Calculated properties

Crystal & Symmetry & System & Method & Result \\
\hline
Ca$_4$MgS$_5$ & Immm, #71 & holes & HSE06 + spin-orbit coupling & largest ratio of power factor to scattering time at 300 K with a thermopower of at least 100 μV/K in magnitude 7.9 ×10¹⁰ W/(m K² s) \\
K$_2$AgYbCl$_6$ & R-3m, #166 & - & r2SCAN+rVV10 & magnitude of the Yb spin magnetic moment with spin-orbit coupling 0.70 μB \\